Sc4PdGa3 (space group Pmm2, orthorhombic)
functional: r2SCAN+SOC
electronic DOS in a window of about ±0.4 eV centered on the Fermi energy: 0.693 states/eV per atom